DFT results

| Compound | Space group | Method | Lowest singlet exciton binding energy from the Bethe–Salpeter equation [eV] | Singlet–triplet exchange splitting of the lowest exciton [meV] | Splitting between the lowest singlet and the first non-dark singlet [meV] |
|---|---|---|---|---|---|
| arsenic(V) sulfide | Fdd2 | the Bethe-Salpeter equation (on r2SCAN's bands) | 0.457 | 231.0 | 0.000 |